Calculated properties

Formula & Symmetry & Theory & Remark & Result \\
\hline
TaCo2In & P4/mmm & PET-OMat-S (machine-learned potential) & - & cell volume V (4 atoms) 60.17 Å³ \\
TiPt$_2$Ag & I4/mmm & r2SCAN & - & volume of the conventional unit cell 123.6 Å³; number of formula units Z 2 \\
cubic perovskite monostrontium ruthenate & - & r2SCAN & - & volume of the unit cell (5 atoms) 61.08 Å³ \\
MgCd$_2$HgSeTe$_3$ & Cm & LDA & - & unit cell volume 507.2 Å³; number of formula units Z 2 \\
Ni$_2$ZnGe & P4/mmm & r2SCAN & - & volume of the unit cell (4 atoms) 47.41 Å³; volume per atom 11.85 Å³ \\
MnIr2Zn & Fm-3m & PBEsol & not the ground state & unit-cell volume 211.9 Å³; number of formula units Z 4 \\
YAg$_2$InH$_8$ & I$\bar{4}$ & PET-MAD-S 1.6 (machine-learned potential) & - & unit-cell volume (24 atoms) 262.8 Å³; volume per atom 10.95 Å³ \\
Rb$_2$RhO$_2$ & C2/m & r2SCAN & - & unit cell volume 448.4 Å³; number of formula units Z 4 \\
Li$_4$Ca$_3$ & P$\bar{6}$m2 & vdW-DF-cx & - & volume of the conventional unit cell (Z = 1) 218.1 Å³ \\
SrPbSIF & P4/nmm & optB86b-vdW & - & volume of the unit cell 282.3 Å³; number of atoms in the cell 10 \\
CsGdO$_2$ & P6$_3$/mmc & PBEsol & - & unit cell volume (8 atoms) 148.4 Å³ \\
Sr$_2$CuO$_2$F$_2$ & I4/mmm & r2SCAN+U & - & unit cell volume (Z = 2) 201.0 Å³; volume per atom 14.36 Å³ \\
ZrTiGe$_2$ & R$\bar{3}$m & PBEsol & - & unit-cell volume (hexagonal axes) 219.5 Å³; number of atoms in the cell 12 \\
Cd$_2$SnSiP$_4$ & I$\bar{4}$ & r2SCANh & - & unit-cell volume 370.9 Å³; number of formula units Z 2 \\
LaNiSb & F$\bar{4}$3m & LDA & - & cell volume V 270.2 Å³; number of atoms in the cell 12 \\
Co$_5$Cu & P$\bar{6}$m2 & SevenNet-l3i5 (machine-learned potential) & - & unit-cell volume (6 atoms) 66.25 Å³ \\